According to PBEsol, MgZn5S3Se3 (P3m1) (-1.2% biaxial strain in the (0001) plane) has an energy relative to the unstrained cell of 2.555 meV/atom and a mean in-plane stress, positive in tension of -1.622 GPa.

At the PET-MAD-S 1.6 (machine-learned potential) level, ScNi4Au (F-43m) (under uniaxial strain of +3.6% in the [111] direction, other dimensions fixed) shows an energy relative to the unstrained cell of 13.21 meV/atom and a uniaxial stress, positive in tension of 8.770 GPa.